First-principles data

formula  symmetry  case  theory  work function [eV]
LiTbSe2(11-20)  R-3m, rhombohedral  film 6.0 angstroms in thickness  DFT-PBEsol  4.1
Sc2Mn3Ru(001)  C2/m, monoclinic  a half-occupied layer of Ru termination above Sc  DFT-r2SCAN  3.1
Cr3SnN  P-4m2  (001) surface, ending in CrSn over Cr  DFT-r2SCAN  4.2
HfAuIn  Cmcm  (001) surface, 8.4 Å film  DFT-r2SCAN  3.9